| crystal | space group | functional | remark | total magnetization [μB per formula unit] |
|---|---|---|---|---|
| LuFe4B | P6/mmm | r²SCAN | - | 8.39 |
| TiMn₂S₆ | P3̄m1 | rev-vdW-DF2 | - | 5.73 |
| CeWO4Cl | Pc | B3LYP | - | 1.00 |
| VTaO₄ | F222 | SCAN | another spin order may be lower | 2.00 |
| Rb2Cu3FeF12 | C2/m | r²SCAN+U | - | 3.00 |
| Rb₃K₉SiTe₃F₁₀ | R32 | HSE06 | - | 0.00 |
| Ba₁₆NiSc₇Mo₈O₄₈ | Fmmm | r²SCAN+U | - | 0.00 |
| Ba₈CuZn₇As₈F₈ | I4̄m2 | r²SCANh | - | 0.00 |
| A15 Cr₃Si | - | revPBE | - | 0.00 |
| TlNiS | P4/nmm | r²SCAN | the magnetic order is undecided | 0.00 |
| MnPd₂Si | Cmcm | PBEsol | - | 4.02 |
| Sn₃GeO₄ | P4mm | r²SCAN | - | 0.00 |
| CrCu₃TeSe₃ | R3m | HSE06 | another spin order may be lower | 1.01 |
| Lu2Co2Al | Fdd2 | PBE | - | 0.00 |
| Ni₃Cd | I4/mmm | r²SCAN | another spin order may be lower | 1.50 |
| OsTeS | P2₁3 | r²SCAN | - | 0.00 |